First-principles data

When p-type transport in BiSb7Te12 in C2/m is calculated with r2SCAN + spin-orbit coupling (remark: The undoped crystal's own electrons and holes change the coefficient by 10 μV/K or more up to 10¹⁸ per cm³ at 300 K, up to 10¹⁹ at 600 K and up to 10²⁰ at 900 K, and the second set's often at heavier doping and lower temperature too. Those values hang on the gap, and on giving electrons and holes the same relaxation time. r2SCAN usually makes a gap too narrow. In the DFT code and without spin-orbit coupling, HSE06 gives these bands a gap of 0.48 eV), the thermopower at 300 K for a doping level of 1e+18 cm⁻³ is 275 μV K⁻¹, the thermopower at 300 K for a doping level of 1e+19 cm⁻³ is 288 μV K⁻¹, the thermopower at 300 K for a doping level of 1e+20 cm⁻³ is 116 μV K⁻¹ and the thermopower at 300 K for a doping level of 1e+21 cm⁻³ is 23 μV K⁻¹. We ran r2SCAN + spin-orbit coupling on electrons in AgBO2 in C2/c and found that its thermopower at 300 K for a doping level of 1e+18 cm⁻³ is -471 μV K⁻¹, its thermopower at 300 K for a doping level of 1e+19 cm⁻³ is -276 μV K⁻¹, its thermopower at 300 K for a doping level of 1e+20 cm⁻³ is -109 μV K⁻¹ and its thermopower at 300 K for a doping level of 1e+21 cm⁻³ is -28 μV K⁻¹. When holes in ZrCuSiAs in P4/nmm is calculated with r2SCAN + spin-orbit coupling (remark: The undoped crystal's own electrons and holes change the coefficient by 10 μV/K or more up to 10²¹ per cm³ at 300 K, up to 10²¹ at 600 K and up to 10²¹ at 900 K, and the second set's often at heavier doping and lower temperature too. Those values, of which some even have their sign reversed, hang on the overlap, and on giving electrons and holes the same relaxation time. r2SCAN can close a real gap. HSE06 gives these bands no gap), the thermopower at 300 K for a doping level of 1e+19 cm⁻³ is -7 μV K⁻¹ and the thermopower at 300 K for a doping level of 1e+21 cm⁻³ is -16 μV K⁻¹. When n-type carriers in ZnSe in R3m is calculated with r2SCAN + spin-orbit coupling, the thermopower at 300 K for a doping level of 1e+18 cm⁻³ is -236 μV K⁻¹, the thermopower at 300 K for a doping level of 1e+19 cm⁻³ is -82 μV K⁻¹ and the thermopower at 300 K for a doping level of 1e+20 cm⁻³ is -24 μV K⁻¹. When n-type carriers in pyrite-type ZnSe2 is calculated with r2SCAN + spin-orbit coupling (remark: The undoped crystal's own electrons and holes change the coefficient by 10 μV/K or more up to 10¹⁸ per cm³ at 900 K, and the second set's often at heavier doping and lower temperature too. Those values hang on the gap, and on giving electrons and holes the same relaxation time. r2SCAN usually makes a gap too narrow. HSE06 gives these bands a gap of 1.64 eV), the thermopower at 300 K for a doping level of 1e+18 cm⁻³ is -573 μV K⁻¹, the thermopower at 300 K for a doping level of 1e+19 cm⁻³ is -376 μV K⁻¹, the thermopower at 300 K for a doping level of 1e+20 cm⁻³ is -189 μV K⁻¹ and the thermopower at 300 K for a doping level of 1e+21 cm⁻³ is -60 μV K⁻¹. When p-type transport in ordered HfSe1.5S0.5 in P-3m1 is calculated with HSE06 + spin-orbit coupling, the thermopower at 300 K for a doping level of 1e+18 cm⁻³ is 448 μV K⁻¹, the thermopower at 300 K for a doping level of 1e+19 cm⁻³ is 263 μV K⁻¹, the thermopower at 300 K for a doping level of 1e+20 cm⁻³ is 123 μV K⁻¹ and the thermopower at 300 K for a doping level of 1e+21 cm⁻³ is 31 μV K⁻¹. When p-type transport in WAlLaO6 in P312 is calculated with HSE06 + spin-orbit coupling, the thermopower at 300 K for a doping level of 1e+18 cm⁻³ is 703 μV K⁻¹, the thermopower at 300 K for a doping level of 1e+19 cm⁻³ is 505 μV K⁻¹, the thermopower at 300 K for a doping level of 1e+20 cm⁻³ is 310 μV K⁻¹ and the thermopower at 300 K for a doping level of 1e+21 cm⁻³ is 139 μV K⁻¹. When n-type carriers in MgLaNaTeO6 in P21/m is calculated with r2SCAN + spin-orbit coupling, the thermopower at 300 K for a doping level of 1e+18 cm⁻³ is -412 μV K⁻¹, the thermopower at 300 K for a doping level of 1e+19 cm⁻³ is -221 μV K⁻¹ and the thermopower at 300 K for a doping level of 1e+20 cm⁻³ is -74 μV K⁻¹.